## Ti3Zn3N (Fd-3m), N 1s core level, reference: TiN, in space group 225
r2SCAN meta-GGA results
core-electron binding energy (CEBE) measured from the Fermi level: 396.94 eV
binding energy shift ΔEB: -0.23 eV
initial-state CLS: -0.26 eV
relaxation contribution to the binding energy shift: 0.03 eV

## Ru2Si (Pnma), Ru 3d core level, reference: ruthenium, in space group 194
r2SCAN meta-GGA results
core-electron binding energy (CEBE) measured from the Fermi level: 279.49 eV
binding energy shift ΔEB: -0.51 eV
initial-state CLS: -0.59 eV
relaxation contribution to the binding energy shift: 0.08 eV

## AlV2O4 (I4_1/amd), Al 2p3/2 core level
r2SCAN+U results
core-electron binding energy (CEBE) measured from the Fermi level: 75.44 eV